Simulation summary

We ran DFT-r2SCAN on Mn2Ti4O (Fd-3m, cubic) and found that its maximum local magnetic moment is 2.56 Bohr magnetons, its magnetization is 0.29 T, its magnitude of the spin polarisation of the Fermi-level density of states is 11 % and its ferromagnetic stabilization energy relative to the lowest competing magnetic order is 25 meV per magnetic atom.
When the tetragonal Fe2B(001)/orthorhombic BiVO4(010) interface is calculated with r²SCAN+rVV10 (remark: this method failed a lab check: work of separation), the work of separation per unit area is 1.62 J m⁻².
When Nb4AlTe8 (R3m, rhombohedral) is calculated with r²SCAN+rVV10, the effective density of states in the valence band at 300 K is 2.4e+20 cm⁻³, the splitting between the top valence band and the next same-spin band is 0.20 eV and the splitting between the highest spin-up and highest spin-down valence states is 0.12 eV.
When SnInCo3S2 (R-3m, rhombohedral) is calculated with DFT-r2SCAN, the ħω_p is 1.00 eV, the √⟨v_F²⟩ is 2.07 ×10⁵ m/s, the bulk resistivity × electron mean free path is 159 ×10⁻¹⁶ Ω m², the plasma frequency along the direction where it is lowest is 0.97 eV, the plasma frequency along the direction where it is highest is 1.01 eV and the ρλ along the most favorable axis is 143 ×10⁻¹⁶ Ω m².
We ran DFT-PBEsol on Al6Cu3Mo (P3m1, trigonal) and found that its ΔHf is -0.1 eV per atom.
When P63/mmc Tm(0001) on Pm-3m NbRh3(111) is calculated with r²SCAN+rVV10, the work of separation per unit area is 4.27 J m⁻², the d_min (film–substrate) is 2.58 Å and the interfacial contact potential is -1.67 eV.
We ran r²SCAN with HSE06's shift on amorphous Te69Sb25Si6 (remark: a learned potential made the glass; this method failed a lab check: Tauc gap, between like materials) and found that its calculated optical band gap (Tauc) is 0.774 eV.
When RuNa2Br6 (Fm-3m, cubic) is calculated with PBEsol+DMFT, the largest long-lived d-shell local moment in the paramagnetic state is 1.728 Bohr magnetons and the instantaneous d-shell moment (maximum over sites) is 2.133 Bohr magnetons.